Formula & Space group & System & Functional & Result \\
\hline
BiCd2SbI4 & R3m & temperature: 600, bands: hse06, carriers: electrons, doping: 19 & AMSET without the carriers' screening of phonons (r2SCAN's bands fitted to HSE06's, with spin-orbit coupling) & AMSET thermopower at n = 10¹⁹ cm⁻³ and T = 600 K -409 μV K⁻¹; peak n-type thermoelectric power factor S²σ at 600 K from AMSET 8.0 μW/(cm K²); peak n-type thermoelectric power factor S²σ at 600 K along the most favorable axis, from AMSET 11.5 μW/(cm K²); n-type power factor anisotropy at 600 K (AMSET, best-axis peak over worst-axis value at the same doping) 11.9; peak dimensionless figure of merit for electron carriers at 600 K with an assumed phonon thermal conductivity κ_ph 0.39 \\
Cu3TaTe4 & P-43m & - & AMSET without the carriers' screening of phonons (r2SCAN's bands fitted to HSE06's, with spin-orbit coupling) & AMSET thermopower at n = 10¹⁹ cm⁻³ and T = 600 K -515 μV K⁻¹; electron POP scattering rate at 600 K (undoped crystal) 21.0 per ps \\